Simulation summary

Crystal  Symmetry  Theory  Result
TbAl$_{2}$Si$_{2}$ (terbium aluminum silicide)  P-3m1  r²SCAN  ε″ (interband, 0.5 eV) 7.5; ε″ (interband, 0.75 eV) 12; ε″ (interband, 1 eV) 19; ε″ (interband, 1.25 eV) 19; ε″ (interband, 1.5 eV) 16; ε″ (interband, 2 eV) 15
Mg$_{4}$Ag$_{2}$Ga intermetallic  R-3m  r²SCAN  ε″ (interband, 0.5 eV) 95; ε″ (interband, 0.75 eV) 73; ε″ (interband, 1 eV) 42; ε″ (interband, 1.25 eV) 28; ε″ (interband, 1.5 eV) 26; ε″ (interband, 2 eV) 20
Ge$_{2}$TeSe  Pm  r²SCAN+rVV10  ε″ (interband, 3 eV) 16; ε″ (interband, 5 eV) 6.3
Ca$_{2}$Ag$_{9}$Zn$_{3}$ intermetallic  C222  r²SCAN  ε″ (interband, 3 eV) 4.4; ε″ (interband, 5 eV) 4.3
BaAg2Ga2  P4/nmm  r²SCAN  ε″ (interband, 0.5 eV) 71; ε″ (interband, 0.75 eV) 42; ε″ (interband, 1 eV) 32; ε″ (interband, 1.25 eV) 31; ε″ (interband, 1.5 eV) 30; ε″ (interband, 2 eV) 15
La$_{2}$HfRh$_{4}$As$_{3}$ (lanthanum hafnium rhodium arsenide)  P-4m2  r²SCAN  ε″ (interband, 3 eV) 16; ε″ (interband, 5 eV) 9.4
Ca$_{3}$Ag$_{2}$ intermetallic  Immm  r²SCAN  ε″ (interband, 3 eV) 2.2; ε″ (interband, 5 eV) 3.1
MgZrZn$_{10}$ intermetallic  Pmmm  r²SCAN  ε″ (interband, 0.5 eV) 46; ε″ (interband, 0.75 eV) 47; ε″ (interband, 1 eV) 40; ε″ (interband, 1.25 eV) 33; ε″ (interband, 1.5 eV) 32; ε″ (interband, 2 eV) 28
LaAs$_{2}$ (lanthanum arsenide)  Cmce  r²SCAN+rVV10  ε″ (interband, 0.5 eV) 31; ε″ (interband, 0.75 eV) 23; ε″ (interband, 1 eV) 13; ε″ (interband, 1.25 eV) 8.2; ε″ (interband, 1.5 eV) 6.8; ε″ (interband, 2 eV) 8.7
RhPtIn  P63/mmc  r²SCAN  ε″ (interband, 3 eV) 9.9; ε″ (interband, 5 eV) 6.2
ZrFe$_{4}$Pd intermetallic  F-43m  r²SCAN  ε″ (interband, 0.5 eV) 50; ε″ (interband, 0.75 eV) 56; ε″ (interband, 1 eV) 57; ε″ (interband, 1.25 eV) 45; ε″ (interband, 1.5 eV) 41; ε″ (interband, 2 eV) 27
Ba$_{3}$Zn$_{4}$In$_{2}$ intermetallic  C2/m  r²SCAN  ε″ (interband, 0.5 eV) 61; ε″ (interband, 0.75 eV) 41; ε″ (interband, 1 eV) 36; ε″ (interband, 1.25 eV) 29; ε″ (interband, 1.5 eV) 22; ε″ (interband, 2 eV) 12
Sc$_{3}$Pd$_{4}$Ge$_{2}$Si$_{2}$  Immm  r²SCAN  ε″ (interband, 3 eV) 14; ε″ (interband, 5 eV) 8.4
Sc$_{2}$HfAs$_{2}$ (scandium hafnium arsenide)  P4/mbm  r²SCAN  ε″ (interband, 3 eV) 13; ε″ (interband, 5 eV) 9.9
CrRh$_{4}$Pt$_{4}$ intermetallic  I4/mmm  r²SCAN  ε″ (interband, 3 eV) 18; ε″ (interband, 5 eV) 4.6
BaAu$_{2}$BiAs (barium gold bismuth arsenide)  P2$_{1}$/m  r²SCAN+rVV10  ε″ (interband, 3 eV) 13; ε″ (interband, 5 eV) 7.4
SrPd3Si2  P6/mmm  r²SCAN  ε″ (interband, 3 eV) 6.2; ε″ (interband, 5 eV) 5.7
BaYNiO$_{4}$ (barium yttrium nickel oxide)  I4mm  r²SCAN+U  ε″ (interband, 0.5 eV) 5.5; ε″ (interband, 0.75 eV) 4.7; ε″ (interband, 1 eV) 4.9; ε″ (interband, 1.25 eV) 5.9; ε″ (interband, 1.5 eV) 3.9; ε″ (interband, 2 eV) 1.8
YbPtGa intermetallic  Pnma  r²SCAN  ε″ (interband, 0.5 eV) 94; ε″ (interband, 0.75 eV) 75; ε″ (interband, 1 eV) 43; ε″ (interband, 1.25 eV) 29; ε″ (interband, 1.5 eV) 20; ε″ (interband, 2 eV) 11
ZrTaRu$_{2}$ intermetallic  P4/mmm  r²SCAN  ε″ (interband, 0.5 eV) 57; ε″ (interband, 0.75 eV) 33; ε″ (interband, 1 eV) 22; ε″ (interband, 1.25 eV) 18; ε″ (interband, 1.5 eV) 17; ε″ (interband, 2 eV) 19
Pd$_{4}$BBi  C2/c  r²SCAN  ε″ (interband, 0.5 eV) 89; ε″ (interband, 0.75 eV) 58; ε″ (interband, 1 eV) 50; ε″ (interband, 1.25 eV) 32; ε″ (interband, 1.5 eV) 21; ε″ (interband, 2 eV) 17
MgAg$_{6}$In intermetallic  Amm2  r²SCAN  ε″ (interband, 0.5 eV) 94; ε″ (interband, 0.75 eV) 52; ε″ (interband, 1 eV) 34; ε″ (interband, 1.25 eV) 17; ε″ (interband, 1.5 eV) 10; ε″ (interband, 2 eV) 5.7
Sc3Ni2  P-3m1  r²SCAN  ε″ (interband, 0.5 eV) 56; ε″ (interband, 0.75 eV) 32; ε″ (interband, 1 eV) 24; ε″ (interband, 1.25 eV) 28; ε″ (interband, 1.5 eV) 17; ε″ (interband, 2 eV) 14
Pt$_{5}$ZnBi intermetallic  P4/mmm  r²SCAN  ε″ (interband, 0.5 eV) 49; ε″ (interband, 0.75 eV) 61; ε″ (interband, 1 eV) 84; ε″ (interband, 1.25 eV) 50; ε″ (interband, 1.5 eV) 41; ε″ (interband, 2 eV) 32
rock-salt YbS  Fm-3m  r²SCAN  ε″ (interband, 0.5 eV) 25; ε″ (interband, 0.75 eV) 21; ε″ (interband, 1 eV) 12; ε″ (interband, 1.25 eV) 8.3; ε″ (interband, 1.5 eV) 6.3; ε″ (interband, 2 eV) 4.3
Ba$_{2}$Cu$_{6}$P$_{3}$ (barium copper phosphide)  P-62m  r²SCAN  ε″ (interband, 0.5 eV) 5.3; ε″ (interband, 0.75 eV) 4.8; ε″ (interband, 1 eV) 8.1; ε″ (interband, 1.25 eV) 7.3; ε″ (interband, 1.5 eV) 9.9; ε″ (interband, 2 eV) 13
CaZrPd$_{6}$ intermetallic  P4/mmm  r²SCAN  ε″ (interband, 0.5 eV) 21; ε″ (interband, 0.75 eV) 8.0; ε″ (interband, 1 eV) 10; ε″ (interband, 1.25 eV) 11; ε″ (interband, 1.5 eV) 9.4; ε″ (interband, 2 eV) 31
Y2PdPtIn4  Amm2  r²SCAN  ε″ (interband, 0.5 eV) 45; ε″ (interband, 0.75 eV) 29; ε″ (interband, 1 eV) 29; ε″ (interband, 1.25 eV) 24; ε″ (interband, 1.5 eV) 24; ε″ (interband, 2 eV) 20
Hf$_{2}$RhCu$_{3}$ intermetallic  P4mm  r²SCAN  ε″ (interband, 3 eV) 19; ε″ (interband, 5 eV) 12
ZrNiRuAl intermetallic  F-43m  r²SCAN  ε″ (interband, 0.5 eV) 40; ε″ (interband, 0.75 eV) 38; ε″ (interband, 1 eV) 18; ε″ (interband, 1.25 eV) 19; ε″ (interband, 1.5 eV) 19; ε″ (interband, 2 eV) 15
Y$_{4}$PdTe$_{2}$Se  P2/m  r²SCAN+rVV10  ε″ (interband, 0.5 eV) 44; ε″ (interband, 0.75 eV) 29; ε″ (interband, 1 eV) 17; ε″ (interband, 1.25 eV) 10; ε″ (interband, 1.5 eV) 6.4; ε″ (interband, 2 eV) 5.5
V$_{4}$Ge$_{2}$C  Pbam  r²SCAN  ε″ (interband, 3 eV) 13; ε″ (interband, 5 eV) 12